crystal, space group, case, method, "min. optical phonon freq. at Γ (DFT-r2SCAN, neg. if imag.) [1/cm]", "ω_max(Γ) (r2SCAN, no LO-TO splitting) [1/cm]", DFT (r2SCAN) frequency of the lowest-lying period-doubling lattice mode (imaginary taken as negative) [1/cm], "largest imaginary phonon frequency (r2SCAN, given as negative, 0 if none) [1/cm]", maximum phonon wavenumber at the r2SCAN level [1/cm], average phonon frequency ⟨ω⟩ calculated with r2SCAN [1/cm]
Sr2CaPtSbTe2, "P63/mmc, No. 194", -, "r2SCAN, harmonic", 25, 207, 14, 0, 207, 105
Mg3Ta6O11, P-3m1, -, "r2SCAN, harmonic", 116, 699, 48, 0, 728, 357
HoGa2, "P6/mmm, No. 191", element: Ga, "r2SCAN, harmonic", 36, 280, 47, 0, 285, 138
HgIr2Se4, Fd-3m, -, "r2SCAN, harmonic", 56, 255, 39, 0, 256, 163